Simulation summary

zirconium ditelluride (R-3m, No. 166) by HSE06+D3(BJ) → volume of the conventional unit cell (hexagonal axes, 9 atoms) 261.7 Å³
WGe2 (P6222) by optB88-vdW → cell volume (9 atoms) 141.9 Å³
Cs2Mg2(SO4)3 (P2_13, No. 198) by HSE06 → unit-cell volume (Z = 4) 1064 Å³, volume per atom 14.00 Å³
yttrium indium nitride YInN2 (R-3m, No. 166) by PET-MAD-S 1.6 (machine-learned potential) → unit cell volume (hexagonal axes, 12 atoms) 161.9 Å³, volume per atom 13.49 Å³
strontium indium niobium oxide Sr2InNbO6 (Fm-3m, No. 225) by r2SCAN → cell volume 546.4 Å³, number of formula units Z 4
Zr4Ta2NbVGe4 (C2/m) by PET-OMAD-S (machine-learned potential) → conventional cell volume 426.1 Å³, number of formula units Z 2, volume per atom 17.75 Å³
hafnium chromium nitride Hf5CrN6 (C2/m, No. 12) by HSE06 (remark: not the ground state) → unit cell volume 268.1 Å³, number of formula units Z 2
CuSnO3 (C2/m) by MACE-MPA-0 (machine-learned potential) → unit cell volume (Z = 4) 267.7 Å³
barium platinum copper antimonide Ba2PtCuSb2 (P-6m2, No. 187) by PET-OMAD-S (machine-learned potential) → conventional cell volume 171.5 Å³, number of atoms in the cell 6
lutetium tungsten nitride LuWN3 (Pna2_1, No. 33) by r2SCAN+rVV10 → unit cell volume (20 atoms) 231.2 Å³
TiMg intermetallic (Pm-3m, No. 221) by PET-OMat-S (machine-learned potential) → cell volume V 37.67 Å³, number of formula units Z 1
ZrNbIn intermetallic (I4mm, No. 107) by PET-OMat-S (machine-learned potential) → unit-cell volume (Z = 2) 126.2 Å³, volume per atom 21.03 Å³
molybdenum nickel arsenide Mo6Ni16As7 (Fm-3m, No. 225) by r2SCAN → volume of the unit cell 1434 Å³, number of atoms in the cell 116, volume per atom 12.36 Å³
GeBiSbSe4 (R3m, No. 160) by LDA → volume of the unit cell (hexagonal axes) 522.0 Å³, number of atoms in the cell 21
ordered Ge0.875Si0.125C (P3m1, No. 156) by rev-vdW-DF2 → cell volume (16 atoms) 206.6 Å³, volume per atom 12.91 Å³
NbSSe (P-3m1, No. 164) by PBE+D3(BJ) → unit cell volume 119.7 Å³, number of formula units Z 2